Task: estimate the r²SCAN+rVV10 result for rhombohedral Bi2LiSbO6 (space group R3).
Answer: formation energy from the elements -1.61 eV atom⁻¹

Task: estimate the r²SCAN result for L12 Pd3Y.
Answer: mass density 9.87 g cm⁻³, atomisation energy per atom 4.99 eV atom⁻¹ and Fermi-level density of states 0.31 per eV per atom

Task: estimate the GFN1-xTB (tight binding) result for tetragonal NbV3N4 (space group P4/mmm).
Answer: volume per atom 8.0 Å3/atom

Q: What does r²SCAN give for tetragonal RuFeLaGe2 (space group I-4m2)?
A: The largest site-resolved magnetic moment is 2.77 μ_B, the net magnetization is 0.00 T, the absolute DOS spin polarization at E_F is 0.0 % and the energetic preference for ferromagnetism over the lowest-lying alternative ordering is -99.9 meV per magnetic atom.

Experiment gives Bi2O3 (P21/c) a band gap of 2.8 eV (approximate).
Q: What does HSE give for Bi2O3 (space group Cmc21)?
A: The calculated band gap is 3.00 eV.

Q: What does r²SCAN+rVV10 give for Hg3AsSe4I (space group P63mc)?
A: The volume per atom is 28.9 Å3/atom.

Task: estimate the r²SCAN fit to orders result for tetragonal AgMn2LiAs2 (space group P4222) (transition: Néel).
Answer: Curie-Weiss temperature from energy mapping -1688 K, spin-wave bandwidth from exchange constants fitted to magnetic orderings 125 meV and spin-wave speed c from a spin model fitted to the energies of magnetic orderings 28.8 km/s

Q: What does r²SCAN give for the point defect Nb_Zr in tetragonal SnZrBa2O6 (space group P4/mmm) (1 in 4)?
A: The energy of substitution is 2.85 eV.

Task: estimate the LAK result for trigonal Be2MgP2 (space group P-3m1).
Answer: volume per atom 14.3 Å3/atom

Task: estimate the r²SCAN result for hexagonal Co4H (space group P63/mmc).
Answer: mass density 8.85 g cm⁻³, decomposition energy (negative if stable) 62 meV/atom, atomisation energy per atom 4.19 eV atom⁻¹ and Fermi-level density of states 0.63 per eV per atom

Q: What does rev-vdW-DF2 give for a sheet of BP (space group P-6m2) (2 layers)?
A: The energy of cleavage is 0.37 J/m².

Q: What does DD-r²SCANH give for monoclinic VMg2N3 (space group Cc)?
A: The bandgap difference (lowest direct − fundamental, DD-r2SCANH) is 0.20 eV.